compound	space group	case	method	lowest optical phonon at the zone centre (negative if imaginary) [cm⁻¹]
ordered Si₀.₅Ge₀.₂₅Sn₀.₂₅	P4̄m2, tetragonal	-1% uniaxial deformation along [001]	MACE-MPA-0 (machine-learned potential)	88.80
AgCuSn	F4̄3m, cubic	-	PET-OMat-S (machine-learned potential)	111.9